Crystal; Symmetry; Functional; States at the Fermi level per eV per atom of its element (Pd 4d); States at the Fermi level per eV per atom of its element (In 5s); States at the Fermi level per eV per atom of its element (In 5p); States at the Fermi level per eV per atom of its element (Al 3p)
Al3InPd4; R-3m; r2SCAN; 0.21; 0.078; 0.29; 0.32